Calculated properties

| Formula | Symmetry | Functional | Elastic stiffness constant C11 [GPa] | Elastic stiffness constant C12 [GPa] | Elastic stiffness constant C44 [GPa] |
|---|---|---|---|---|---|
| AgHf4S8 | F-43m | r2SCAN meta-GGA | 88.1 | 53.7 | 34.8 |